Simulation summary

Sr3TiMo2O9 (space group C2) by r²SCAN+U -> EFG V_zz (Ti) 0.69 ×10²¹ V/m², Ti-site field-gradient asymmetry parameter 0.17, magnitude of C_Q(Ti) 4.11 MHz, maximum titanium nuclear quadrupole resonance (NQR) frequency 0.879 MHz, EFG V_zz (Mo) -7.95 ×10²¹ V/m², Mo-site field-gradient asymmetry parameter 0.27
Mg2Co3Cu (space group R-3m) by r2SCAN -> EFG V_zz (Mg) -0.27 ×10²¹ V/m², Mg-site field-gradient asymmetry parameter 0.00, magnitude of C_Q(Mg) 1.28 MHz, maximum magnesium nuclear quadrupole resonance (NQR) frequency 0.384 MHz, EFG V_zz (Co) -3.96 ×10²¹ V/m², Co-site field-gradient asymmetry parameter 0.78